crystal  space group  case  theory  remark  result
ZrRuFeSn  F-43m  +2.4% uniaxial strain along [110]  HSEsol  -  theoretical smallest direct gap 1.038 eV; energy relative to the unstrained cell 8.810 meV/atom; uniaxial stress, positive in tension 7.594 GPa
Mg4Pd2GaAl  P-6m2  -  DFT (r2SCAN)  metallic, and in good metals electrons carry most of the heat  bulk over shear modulus 1.80; longitudinal sound speed 5.47 km/s; transverse sound speed 3.09 km/s; mean sound speed 3.44 km/s; Debye temperature 391 K; minimum lattice thermal conductivity 0.94 W/(m K)
C10H16Ag2I4N4  P-1  -  r2SCAN+rVV10 shifted to the HSE06 gap  -  refractive index at 589 nm (at 35° from a) 1.85; refractive index at 589 nm (at 54° from b) 1.95; refractive index at 589 nm (along c) 1.99
B2 RhIn  -  +1.5% strain applied along the [111] axis  DFT (r2SCAN)  -  density of states within about 0.2 eV of the Fermi level 0.587 states/eV per atom; mean Fermi velocity 3.911 10⁵ m/s; energy relative to the unstrained cell 2.127 meV/atom; uniaxial stress, positive in tension 2.849 GPa
La2O2(SO4)  C2/c  -  DFT (r2SCAN)  -  gap slope with pressure 13.2 meV/GPa; theoretical gap slope with log volume -1.46 eV; theoretical least direct gap slope with log volume -1.91 eV; hydrostatic bulk modulus 111 GPa
Nb6VAu  Cmmm  -  DFT (r2SCAN)  -  field gradient Vzz (V) 5.02 ×10²¹ V/m²; field gradient's asymmetry (V) 0.37; quadrupole coupling size (V) 6.31 MHz; highest NQR line (V) 1.33 MHz
Sc6P3Se2S  C2/m  neutral Sc vacancy, site 4i at 0.16 0 0.1, Sc-rich  DFT (r2SCAN)  -  unrelaxed formation energy 2.83 eV; change of net moment 0.0 μB
CsClF  I4/mmm  (110) surface, 9.0 Å slab  DFT (r2SCAN)  -  surface ionization energy 6.41 eV
CrFeSi  Cmmm  -  DFT (r2SCAN)  -  plasma frequency 2.41 eV; rms Fermi velocity 2.32 ×10⁵ m/s; resistivity times mean free path 23.9 ×10⁻¹⁶ Ω m²; lowest plasma frequency 0.95 eV; highest plasma frequency 3.28 eV; resistivity times mean free path along best axis 17.2 ×10⁻¹⁶ Ω m²
RhPS  Pbca  -  hybrid DFT (HSE06)  -  theoretical band gap 2.03 eV
NaCaAt3  P63/mmc  -  DFT (r2SCAN)  -  lowest optical phonon at the zone centre (negative if imaginary) -78.12 cm⁻¹; mean electronic relative permittivity 3.572; long-wavelength refractive index (mean over directions) 1.890; birefringence (extraordinary less ordinary index) -0.010
ScHCl  R-3m  sheet, 3 ML  rVV10  -  work function 3.99 eV